## Na2Pd3O4 (Immm)
r2SCAN results
highest phonon frequency: 607 cm-1
highest longitudinal phonon frequency at gamma: 607 cm-1
mean phonon frequency: 314 cm-1
Debye temperature of the mean phonon frequency: 602 K
widest phonon gap: 11 cm-1
zero point energy: 58.3 meV/atom

## K3SbSe4 (R3c)
r²SCAN+rVV10 results
highest phonon frequency: 261 cm-1
highest longitudinal phonon frequency at gamma: 261 cm-1
mean phonon frequency: 119 cm-1
Debye temperature of the mean phonon frequency: 229 K
widest phonon gap: 43 cm-1
zero point energy: 22.2 meV/atom

## BaAgBiSe3 (P21/m)
r²SCAN+rVV10 results
highest phonon frequency: 181 cm-1
highest longitudinal phonon frequency at gamma: 181 cm-1
mean phonon frequency: 99 cm-1
Debye temperature of the mean phonon frequency: 191 K
widest phonon gap: 0 cm-1
zero point energy: 18.5 meV/atom

## TiTaV2O6 (P1)
r²SCAN+U results
highest phonon frequency: 712 cm-1
highest longitudinal phonon frequency at gamma: 712 cm-1
mean phonon frequency: 362 cm-1
Debye temperature of the mean phonon frequency: 695 K
widest phonon gap: 30 cm-1
zero point energy: 67.3 meV/atom

## CrUSe3 (Pnma)
r2SCAN results
highest phonon frequency: 245 cm-1
mean phonon frequency: 134 cm-1
Debye temperature of the mean phonon frequency: 257 K
widest phonon gap: 23 cm-1
zero point energy: 24.9 meV/atom
isochoric specific heat at 298 K: 0.227 J/(g K)

## TiGeO4 (P21/c)
r2SCAN results
highest phonon frequency: 824 cm-1
mean phonon frequency: 411 cm-1
Debye temperature of the mean phonon frequency: 789 K
widest phonon gap: 0 cm-1
zero point energy: 76.5 meV/atom
isochoric specific heat at 298 K: 0.580 J/(g K)

## Sr3Be2O5 (P21/c)
r2SCAN results
highest phonon frequency: 1074 cm-1
highest longitudinal phonon frequency at gamma: 1074 cm-1
mean phonon frequency: 384 cm-1
Debye temperature of the mean phonon frequency: 736 K
widest phonon gap: 205 cm-1
zero point energy: 71.3 meV/atom

## MnIn2O4 (Fd-3m)
r²SCAN+U results
highest phonon frequency: 589 cm-1
mean phonon frequency: 317 cm-1
Debye temperature of the mean phonon frequency: 608 K
widest phonon gap: 17 cm-1
zero point energy: 58.9 meV/atom
isochoric specific heat at 298 K: 0.404 J/(g K)

## ZnSc2GeO6 (R3)
r2SCAN results
highest phonon frequency: 725 cm-1
highest longitudinal phonon frequency at gamma: 725 cm-1
mean phonon frequency: 371 cm-1
Debye temperature of the mean phonon frequency: 712 K
widest phonon gap: 12 cm-1
zero point energy: 69.1 meV/atom

## y-Y2Si2O7
r2SCAN results
highest phonon frequency: 1106 cm-1
highest longitudinal phonon frequency at gamma: 1106 cm-1
mean phonon frequency: 452 cm-1
Debye temperature of the mean phonon frequency: 867 K
widest phonon gap: 200 cm-1
zero point energy: 84.1 meV/atom

## Ba3Ru2IrO9 (R-3m)
r2SCAN results
remark: has imaginary modes; may be too low, without LO-TO splitting
highest phonon frequency: 637 cm-1

## mawsonite (Cu6Fe2SnS8)
r2SCAN results
remark: may be too low, without LO-TO splitting
highest phonon frequency: 374 cm-1

## Ti3InN (Cmcm)
r2SCAN results
highest phonon frequency: 618 cm-1
mean phonon frequency: 276 cm-1
Debye temperature of the mean phonon frequency: 530 K
widest phonon gap: 128 cm-1
zero point energy: 51.4 meV/atom
isochoric specific heat at 298 K: 0.387 J/(g K)

## Mg6NiCrO8 (P4/mmm)
r²SCAN+U results
remark: has imaginary modes; may be too low, without LO-TO splitting
highest phonon frequency: 678 cm-1

## AgCdInSe3 (Cm)
r²SCAN+rVV10 results
remark: may be too low, without LO-TO splitting
highest phonon frequency: 236 cm-1

## Mg2V2O7 (C2/c)
r2SCAN results
highest phonon frequency: 1024 cm-1
highest longitudinal phonon frequency at gamma: 1024 cm-1
mean phonon frequency: 418 cm-1
Debye temperature of the mean phonon frequency: 801 K
widest phonon gap: 153 cm-1
zero point energy: 77.7 meV/atom

## AgMnTeO6 (P-31c)
r2SCAN results
remark: has imaginary modes; may be too low, without LO-TO splitting
highest phonon frequency: 686 cm-1

## SrSbO2F (P21/m)
r2SCAN results
highest phonon frequency: 722 cm-1
highest longitudinal phonon frequency at gamma: 722 cm-1
mean phonon frequency: 266 cm-1
Debye temperature of the mean phonon frequency: 511 K
widest phonon gap: 31 cm-1
zero point energy: 49.5 meV/atom

## SnNb2O6 (C2/c)
r2SCAN results
highest phonon frequency: 912 cm-1
highest longitudinal phonon frequency at gamma: 902 cm-1
mean phonon frequency: 346 cm-1
Debye temperature of the mean phonon frequency: 664 K
widest phonon gap: 0 cm-1
zero point energy: 64.4 meV/atom

## YF3 (P-3c1)
r2SCAN results
highest phonon frequency: 503 cm-1
highest longitudinal phonon frequency at gamma: 503 cm-1
mean phonon frequency: 273 cm-1
Debye temperature of the mean phonon frequency: 525 K
widest phonon gap: 13 cm-1
zero point energy: 50.9 meV/atom

## BaSrNF (R3m)
r2SCAN results
highest phonon frequency: 482 cm-1
highest longitudinal phonon frequency at gamma: 481 cm-1
mean phonon frequency: 178 cm-1
Debye temperature of the mean phonon frequency: 341 K
widest phonon gap: 0 cm-1
zero point energy: 33.1 meV/atom